First-principles data

| formula | symmetry | system | functional | result |
|---|---|---|---|---|
| Pd₃Pt₂Sb | Cmmm | - | r2SCAN | energy above hull 28 meV/atom; cohesive energy 4.62 eV/atom; states at Fermi level 0.63 per eV per atom; unenhanced Sommerfeld coefficient 8.88 mJ/(mol K²); density 14.54 g/cm³; formation energy with spin-orbit coupling -0.241 eV/atom |
| ordered Na₀.₂₅Li₁.₇₅BeF₄ | P2/m | element: Li | a learned potential, harmonic, at constant volume, on a structure that the potential relaxed and DFT didn't | harmonic heat capacity at 298 K by a learned potential 130.2 J/(mol K) |
| SrPd₄Te₂ | P4₂/mnm | - | r2SCAN | energy above hull 47 meV/atom; cohesive energy 3.95 eV/atom; states at Fermi level 0.49 per eV per atom; unenhanced Sommerfeld coefficient 8.05 mJ/(mol K²); density 8.89 g/cm³; formation energy with spin-orbit coupling -0.693 eV/atom |
| VAu | P4/nmm | - | PBEsol+DMFT | electronic heat capacity coefficient γ 16.462 mJ/(mol K²) |
| GaRuF6 | R-3 | - | r2SCAN | isochoric heat capacity (50 K) 23.2 J/(mol K); isochoric heat capacity (100 K) 70.4 J/(mol K); isochoric heat capacity (200 K) 133.6 J/(mol K); isochoric heat capacity (298 K) 162.4 J/(mol K); isochoric heat capacity (600 K) 188.8 J/(mol K); isochoric heat capacity (1000 K) 195.2 J/(mol K) |
| hR24-WB₃ | - | - | r2SCAN | isochoric heat capacity (50 K) 5.2 J/(mol K); isochoric heat capacity (100 K) 17.2 J/(mol K); isochoric heat capacity (200 K) 38.8 J/(mol K); isochoric heat capacity (298 K) 57.6 J/(mol K); isochoric heat capacity (600 K) 84.4 J/(mol K); isochoric heat capacity (1000 K) 93.6 J/(mol K) |
| SrZrPt | P4/nmm | - | r2SCAN | energy above hull 25 meV/atom; cohesive energy 5.17 eV/atom; states at Fermi level 0.78 per eV per atom; unenhanced Sommerfeld coefficient 5.49 mJ/(mol K²); density 7.51 g/cm³; formation energy with spin-orbit coupling -0.783 eV/atom |
| YZr₂Pb | Cmcm | - | r2SCAN | energy above hull 0.0 meV/atom; cohesive energy 5.03 eV/atom; states at Fermi level 0.45 per eV per atom; unenhanced Sommerfeld coefficient 4.20 mJ/(mol K²); density 7.57 g/cm³; formation energy with spin-orbit coupling -0.460 eV/atom |